Calculated properties

We ran r2SCAN on Ca3PdN (space group Pnma, no. 62) and found that its ΔEf is -0.76 eV atom⁻¹.

We ran r2SCAN+rVV10 on Ba5La3Se8 (space group R-3m, no. 166) and found that its ΔEf is -2.32 eV atom⁻¹.

We ran r2SCAN+rVV10 on ordered TiSe1.5S0.5 (space group P-3m1, no. 164) and found that its ΔEf is -1.35 eV atom⁻¹.

When CoNi2Si4 (space group R-3m, no. 166) is calculated with SCAN+rVV10, the ΔEf is -0.36 eV atom⁻¹.

We ran HSE06 on AlBNSb (space group P3m1, no. 156) (remark: doubtful: it includes the strain energy of another functional's geometry) and found that its ΔEf is 0.15 eV atom⁻¹.

When SrCa5Zn4 (space group P4/mmm) is calculated with BEEF-vdW (remark: doubtful: it includes the strain energy of another functional's geometry), the ΔEf is -0.20 eV atom⁻¹.

We ran r2SCAN on AgSeS (space group R3m, no. 160) and found that its ΔEf is -0.04 eV atom⁻¹.

We ran r2SCAN+U on SrFeF5 (space group C2/c) and found that its ΔEf is -3.32 eV atom⁻¹.